Calculated properties

compound & space group & method & result \\
\hline
ZnCuPt$_2$ & I4/mmm & r²SCAN & unit cell volume (Z = 2) 110.3 Å³ \\
sodium hexatitanate & C2/m & optB86b-vdW & unit cell volume 513.7 Å³; number of atoms in the cell 42; volume per atom 12.23 Å³ \\